formula & symmetry & theory & result \\
\hline
Sr$_3$AgF$_7$ & No. 63 & r2SCAN & electron mass (along c) 0.67 m_e; electron mass (along b) 0.68 m_e; electron mass (along a) 0.75 m_e \\
C$_{14}$H$_{15}$BrN$_2$O$_4$ & No. 4 & r2SCAN+rVV10 & electron mass (along b) 1.8 m_e; electron mass (along a) 1.8 m_e \\
Sr$_3$CoTi$_2$O$_9$ & No. 164 & r2SCAN+U & electron mass (in the ab plane) 3.6 m_e; electron mass (along c) 4.0 m_e \\
PbSnS2 & Pmc21 & r2SCAN+rVV10 & electron mass (along a) 0.19 m_e; electron mass (along b) 0.21 m_e; electron mass (along c) 0.43 m_e \\
Na$_4$Ni$_5$(PO$_4$)$_2$(P$_2$O$_7$)$_2$ & No. 14 & r2SCAN+U & electron mass (along b) 6.8 m_e \\
Ca2SiO4 & C2 & r2SCAN & electron mass (along b) 0.48 m_e; electron mass (at 4° from [10−1]) 0.49 m_e; electron mass (at 16° from [101]) 0.53 m_e \\
C15H9BrN2O & P-1 & r2SCAN+rVV10 & electron mass (at 16° from [110]) 3.2 m_e; electron mass (at 17° from the normal to the ab plane) 7.9 m_e; electron mass (at 16° from [1−10]) 32 m_e \\
C10H18CaCl2N2O4 & P21/c & r2SCAN+rVV10 & electron mass (along b) 5.5 m_e; electron mass (at 2° from c) 6.8 m_e; electron mass (at 2° from the normal to the bc plane) 47 m_e \\
RbK2Au3Sb2 & R-3m & r2SCAN+rVV10 & electron mass (in the ab plane) 0.16 m_e; electron mass (along c) 1.4 m_e \\
La$_4$SiO$_8$ & No. 62 & r2SCAN & electron mass (along c) 2.7 m_e; electron mass (along b) 7.2 m_e; electron mass (along a) 20 m_e \\
Pb$_2$ReO$_5$ & No. 13 & r2SCAN & electron mass (along a) 1.1 m_e; electron mass (normal to the ab plane) 5.7 m_e; electron mass (along b) 7.5 m_e \\
LiAuGa2Se4 & I-4 & r2SCAN & electron mass (in the ab plane) 0.14 m_e; electron mass (along c) 0.16 m_e \\